Calculated properties

HSE06 gives Au vacancy in AuCl (space group I41/amd) (remark: further charges may be stable) a (0/−1) defect level above the top of the valence band of 0.19 eV and a (0/−1) defect level below the bottom of the conduction band of 1.96 eV.
HSE06 gives a vacancy on the F sublattice (VF) in cesium hexafluorohafnate (space group P-3m1, #164) a (+1/0) defect level above the top of the valence band of 7.33 eV, a (+1/0) defect level below the bottom of the conduction band of 2.24 eV, a (0/−1) defect level above the top of the valence band of 8.85 eV and a (0/−1) defect level below the bottom of the conduction band of 0.73 eV.
r²SCAN with HSE06 band edges gives Sb at the Sn position (SbSn) in KSnPS4 (space group P21/c, #14) a (+1/0) defect level above the top of the valence band of 1.63 eV, a (+1/0) defect level below the bottom of the conduction band of 0.93 eV, a (0/−1) defect level above the top of the valence band of 1.69 eV and a (0/−1) defect level below the bottom of the conduction band of 0.87 eV.
HSE06 gives C at the O position (CO) in BTO (space group C2221, #20) (site 8c at 0.0 0.16 0.92) a (+4/+2) defect level above the top of the valence band of 2.47 eV, a (+4/+2) defect level below the bottom of the conduction band of 1.13 eV, a (+2/+1) defect level above the top of the valence band of 2.57 eV and a (+2/+1) defect level below the bottom of the conduction band of 1.03 eV.
r²SCAN with HSE06 band edges predicts that As at the Se position (AsSe) in ternary skutterudite Rh2Ge3Se3 (site 18f at 0.02 0.19 0.33) has a (0/−1) defect level above the top of the valence band of 0.01 eV and a (0/−1) defect level below the bottom of the conduction band of 0.96 eV.
r²SCAN with HSE06 band edges gives Sr on Bi's site in Sr2Bi2O7 (space group Imma) (site 4d at 0.25 0.25 0.75) (remark: further charges may be stable) a (0/−1) defect level above the top of the valence band of 1.50 eV, a (0/−1) defect level below the bottom of the conduction band of 0.17 eV, a (−1/−3) defect level above the top of the valence band of 1.56 eV and a (−1/−3) defect level below the bottom of the conduction band of 0.11 eV.
HSE06 gives Ga on Al's site next to Si on Al's site in alpha-Al2O3 (space group R-3c) (remark: some electrons of Ga_Al–Si_Al(-3) may be the host's own) a (−1/−3) defect level above the top of the valence band of 7.35 eV and a (−1/−3) defect level below the bottom of the conduction band of 0.75 eV.
PBE0 predicts that the Ta-vacancy pair (TaHf–VHf) in HZO (space group Pc, #7) (an ordered alloy) (remark: Ta_Hf–v_Hf(-4) may not be converged) has a (−3/−4) defect level above the top of the valence band of 5.68 eV.